We ran r²SCAN on ordered InP0.5As0.5 (No. 12) and found that its average In-site bond length (4 nearest neighbors) is 2.674 angstrom.